{"formula": "cubic YMgNi4", "sg": "F-43m", "xc": "r²SCAN", "largest atomic moment [μB]": 0.16, "magnetisation [T]": 0.07, "size of the spin polarisation at Fermi level [%]": 27}
{"formula": "monoclinic CoMnPN3", "sg": "P21", "xc": "r²SCAN+rVV10", "remark": "the magnetic order is undecided", "largest atomic moment [μB]": 3.75, "magnetisation [T]": 0.37}